First-principles data

rhombohedral IrPm6O12 (#148) / r2SCAN (remark: 4f levels left out) / computed least direct gap 1.09 eV / computed band gap with spin-orbit coupling 0.92 eV
trigonal CuRhNa2H6 (#164) / r2SCAN shifted to the HSE06 gap / refractive index at long wavelengths 2.09 / electronic permittivity 4.37 / refractive index at 589 nm 2.32 / birefringence at long wavelengths 0.579 / birefringence at 589 nm 0.817 / onset of direct absorption at 1 per μm 2.05 eV